First-principles data

Crystal; Symmetry; Theory; Result
BiMn2SbO6; Cmcm; PBE+U; "unit cell volume 642.0 Å³; number of atoms in the cell 40"
Al4BAs5; Imm2; GGA-PBEsol; "unit cell volume 417.7 Å³; number of atoms in the cell 20"
Th3Bi4; I-43d; r2SCAN+rVV10; "unit cell volume 889.0 Å³; number of formula units Z 4"
Pt8SnGe; C2/m; HSE; "unit cell volume 337.3 Å³; number of atoms in the cell 20"
ordered Cs0.5K0.25Li0.25Cl; P4mm; PET-OMat-S (machine-learned potential); "unit cell volume 292.2 Å³; number of atoms in the cell 8"
Y2PTe2S; P-3m1; GGA-PBE; unit cell volume (Z = 1) 147.8 Å³
TaWNb2Si4Sb4; I4mm; PET-OMat-S (machine-learned potential); unit cell volume (24 atoms) 439.4 Å³
Ru6Ge2Si; P-62m; rMS-RPBEl; "unit cell volume 121.4 Å³; number of formula units Z 1; volume per atom 13.49 Å³"
BeO; P6_3/m; MS-B86bl; "unit cell volume (12 atoms) 99.98 Å³; volume per atom 8.332 Å³"
Sr2Cu4AuAs3; P-4m2; r²SCAN; unit cell volume (10 atoms) 188.1 Å³
CaPd2Si2; I4/mmm; r²SCAN; "unit cell volume 173.5 Å³; number of formula units Z 2"
tetragonal K2SnBr6; -; r²SCAN; unit cell volume (Z = 2) 599.1 Å³
Mg2CdCuS4; R3m; LDA; unit cell volume (hexagonal axes, 24 atoms) 406.5 Å³
La3Sb2Te3; P6_3/mcm; GGA-PBEsol; "unit cell volume 492.0 Å³; number of atoms in the cell 16; volume per atom 30.75 Å³"
MnHgS2; P3m1; HISS; "unit cell volume 289.4 Å³; number of atoms in the cell 12"
ZrGeSi4N8; P1; SevenNet-l3i5+D3(BJ) (machine-learned potential); unit cell volume (Z = 1) 150.3 Å³